Formula	Symmetry	System	Method	Result
Ta2O5	Pmmn	for T = 600 K	r2SCAN	phonon thermal conductivity along the a axis 4.9 W/(m K); lattice thermal conductivity κl in the b direction 2.7 W/(m K); lattice part of the thermal conductivity along c 8.7 W/(m K)
Nd2O2Te	I4/mmm	at 600 K	r2SCAN	lattice heat conductivity 3.3 W/(m K); lattice thermal conductivity κl in the absence of isotopic disorder 3.3 W/(m K); κ_lat (grain size 100 nm) 2.8 W/(m K); thermal diffusivity of the lattice 1.8 mm²/s; ρc_v 1.87 MJ/(m³ K); heat-capacity-weighted anharmonic linewidth-to-frequency ratio in percent 3.1